Calculated properties

* CrOF (Pmmn): r²SCAN+U+rVV10 energy above hull 43 meV/atom, density 4.50 g/cm³
* barium nickel tantalate (Ba3NiTa2O9) (P-3m1, #164): r²SCAN+U energy above hull 0.0 meV/atom, density 7.95 g/cm³, formation energy with spin-orbit coupling -3.142 eV/atom; vs experimental value: density 8.017 g/cm³ (1:2 ordered hexagonal perovskite, theoretical density from lattice parameters)
* CaCu2H6Sr (C2/c, #15): r2SCAN energy above hull 62 meV/atom, cohesive energy 2.93 eV/atom, density 3.59 g/cm³
* Dy3Li4S8Y (R-3m, #166): r2SCAN energy above hull 0.0 meV/atom, density 4.38 g/cm³
* Rb2PdH4 (P42/mnm): r2SCAN energy above hull 0.0 meV/atom, cohesive energy 2.48 eV/atom, density 3.17 g/cm³
* CsF6HfIn (P312, #149): r2SCAN energy above hull 82 meV/atom, cohesive energy 4.98 eV/atom, density 4.25 g/cm³, formation energy with spin-orbit coupling -3.341 eV/atom
* zinc indium selenide (ZnIn2Se4) (P3m1, #156): r²SCAN+rVV10 energy above hull 64 meV/atom, cohesive energy 3.21 eV/atom, density 5.56 g/cm³; vs experimental value: ZnIn2Se4 (defect chalcopyrite, I-4): density 5.44 g/cm³
* GdKSSe (R3m, #160): r²SCAN+rVV10 energy above hull 4 meV/atom, cohesive energy 4.84 eV/atom, density 4.63 g/cm³
* Ba7Br12I2 (P-6, #174): r²SCAN+rVV10 energy above hull 22 meV/atom, cohesive energy 4.21 eV/atom, density 4.88 g/cm³, formation energy with spin-orbit coupling -2.477 eV/atom
* Li8P2S (Immm): r2SCAN energy above hull 47 meV/atom, cohesive energy 2.98 eV/atom, density 1.62 g/cm³
* CaH6HoNa (P-6, #174): r2SCAN (remark: 4f levels left out) energy above hull 0.0 meV/atom, density 3.87 g/cm³
* SrMgI4 (P2/m): r²SCAN+rVV10 energy above hull 40 meV/atom, cohesive energy 3.14 eV/atom, density 4.32 g/cm³, formation energy with spin-orbit coupling -1.526 eV/atom
* K2LiP2Ti (Ibam, #72): r2SCAN energy above hull 0.0 meV/atom, cohesive energy 3.30 eV/atom, density 2.26 g/cm³
* As12Sn3Sr14 (R3, #146): r²SCAN+rVV10 energy above hull 0.0 meV/atom, cohesive energy 3.80 eV/atom, density 4.85 g/cm³, formation energy with spin-orbit coupling -1.240 eV/atom
* Cu5MoO30Sr10W4 (I4/m, #87): r²SCAN+U energy above hull 15 meV/atom, density 6.70 g/cm³
* NiRb2S4Ti (P-1, #2): r²SCAN+rVV10 energy above hull 31 meV/atom, cohesive energy 4.28 eV/atom, density 3.10 g/cm³